DFT results

- rhombohedral BaLa2ZrO6 (space group R3): WC cell volume V (hexagonal axes) 501.4 Å³, number of formula units Z 3, volume per atom 16.71 Å³